formula  space group  theory  result
Rb3Mn8O17  Cm  PBE+U  volume of the conventional unit cell (56 atoms) 728.0 Å³; volume per atom 13.00 Å³
Na₃BrF₂  P3̄m1  HSE06  conventional cell volume (Z = 1) 100.9 Å³; volume per atom 16.82 Å³
MgPb4SSe4  I4/m  PET-OMAD-S (machine-learned potential)  unit cell volume (20 atoms) 527.9 Å³
Cd2Al  P-62m  rev-vdW-DF2  cell volume (Z = 3) 190.3 Å³; volume per atom 21.15 Å³
RhPtCuAl6  P4mm  MACE-MPA-0 (machine-learned potential)  volume of the unit cell 153.0 Å³; number of atoms in the cell 9
Rb2AgInBrCl5  I4mm  PET-MAD-S 1.6 (machine-learned potential)  unit cell volume (20 atoms) 581.0 Å³; volume per atom 29.05 Å³
NbReS₂Se₂  P3m1  rev-vdW-DF2  unit cell volume 117.7 Å³; number of atoms in the cell 6
Ti₂CN  P6₃/mmc  PBEsol  unit cell volume 78.69 Å³; number of formula units Z 2; volume per atom 9.836 Å³
Pd5Te3  P21  r2SCAN+rVV10  cell volume V (Z = 4) 653.8 Å³
Rb₂Zn₂PAs  P6̄m2  WC  unit-cell volume 159.9 Å³; number of formula units Z 1
cubic double perovskite Ba₂AgIO₆  -  r2SCAN+rVV10  unit cell volume 597.2 Å³; number of formula units Z 4
Al₂TeO₆  Pnma  r²SCAN  volume of the unit cell 351.0 Å³; number of formula units Z 4; volume per atom 9.750 Å³